Computed values

Calculations on Ni3Al4 co-doped with Pd (2 of 24 Ni sites) and Zn (13 of 32 Al sites) with r2SCAN meta-GGA yield a relative volume change upon formation from the pure elements of -2.68 %, a formation energy (E_form) of -0.4969 eV/atom and an energy above the convex hull of competing phases of 0.0508 eV/atom.
With r2SCAN meta-GGA, we obtain for CuGa2 co-doped with Zn (3 of 7 Cu sites) and Al (7 of 14 Ga sites) (remark: it fails the test of stability) a relative volume change upon formation from the pure elements of 0.0671 %, a formation energy (E_form) of -0.0294 eV/atom and an energy above the convex hull of competing phases of 0.062 eV/atom.
Calculations on Ni2Ga with 2 of 8 Ga atoms replaced by Bi with r2SCAN meta-GGA (remark: it fails the test of stability) yield a relative volume change upon formation from the pure elements of -16.8 %, a formation energy (E_form) of -0.139 eV/atom and an energy above the convex hull of competing phases of 0.13 eV/atom.
Calculations on Au5Zn8 with 3 of 16 Zn atoms replaced by Ga with r2SCAN meta-GGA (remark: it fails the test of stability) yield a relative volume change upon formation from the pure elements of -1.26 %, a formation energy (E_form) of -0.1575 eV/atom and an energy above the convex hull of competing phases of 0.0495 eV/atom.
With r2SCAN meta-GGA, we obtain for Ag3Sn co-doped with Fe (4 of 18 Ag sites) and Ga (1 of 6 Sn sites) (remark: it fails the test of stability) a relative volume change upon formation from the pure elements of -5.09 %, a formation energy (E_form) of 0.1034 eV/atom and an energy above the convex hull of competing phases of 0.13 eV/atom.
With r2SCAN meta-GGA, we obtain for AgIn2 a relative volume change upon formation from the pure elements of -3.84 %, a formation energy (E_form) of -12.63 kJ/mol, an energy above the convex hull of competing phases of -4.83 kJ/mol, an E-modulus of 51.000 GPa, a bulk modulus of 61.4 GPa and an elastic shear modulus of 18.7 GPa.
Calculations on Pt2Ga3 co-doped with Au (2 of 8 Pt sites) and Al (6 of 12 Ga sites) with r2SCAN meta-GGA (remark: it fails the test of stability) yield a relative volume change upon formation from the pure elements of -2.33 %, a formation energy (E_form) of -0.716 eV/atom and an energy above the convex hull of competing phases of 0.058 eV/atom.
With r2SCAN meta-GGA, we obtain for CuSn co-doped with Ni (4 of 10 Cu sites) and Sb (4 of 10 Sn sites) a relative volume change upon formation from the pure elements of -10.28 %, a formation energy (E_form) of -0.1391 eV/atom and an energy above the convex hull of competing phases of -0.0054 eV/atom.
With r2SCAN meta-GGA, we obtain for Cu6Sn5 with Ag on 6 of 12 Cu sites and Zn on 5 of 10 Sn sites (remark: it fails the test of stability) a relative volume change upon formation from the pure elements of 1.29 %, a formation energy (E_form) of 0.0316 eV/atom and an energy above the convex hull of competing phases of 0.096 eV/atom.
Calculations on Cu5Sn4 with 5 of 15 Cu atoms replaced by Pt with r2SCAN meta-GGA yield a relative volume change upon formation from the pure elements of -7.15 %, a formation energy (E_form) of -0.281 eV/atom and an energy above the convex hull of competing phases of 0.017 eV/atom.
Calculations on Au2Ga co-doped with Ni (3 of 16 Au sites) and Al (1 of 8 Ga sites) with r2SCAN meta-GGA yield a relative volume change upon formation from the pure elements of -5.54 %, a formation energy (E_form) of -0.1653 eV/atom and an energy above the convex hull of competing phases of 0.0579 eV/atom.
With r2SCAN meta-GGA, we obtain for Cu5Sn4 with 6 of 12 Sn atoms replaced by Pb (remark: it fails the test of stability) a relative volume change upon formation from the pure elements of -5.11 %, a formation energy (E_form) of 0.0507 eV/atom and an energy above the convex hull of competing phases of 0.0737 eV/atom.